{"formula": "Ag2SbAlSe4", "sg": "I-4", "xc": "PBEsol+D3(BJ)", "conventional cell volume (Z = 2) [Å³]": 421.8}